Calculated properties

- Ta2NbB4 [Immm]: r²SCAN elastic constant (C11) 591 GPa, elastic constant (C12) 183 GPa, elastic constant (C13) 140 GPa, elastic constant (C22) 510 GPa, elastic constant (C23) 182 GPa, elastic constant (C33) 599 GPa